[r2SCAN meta-GGA] Zn7S2Se2Te3 [R3m]: min. optical phonon freq. at Γ (imag. as negative) = 26.50 cm-1
[DFT (PBEsol)] Ni4AlGe3 [Im-3m]: min. optical phonon freq. at Γ (imag. as negative) = 13.08 cm-1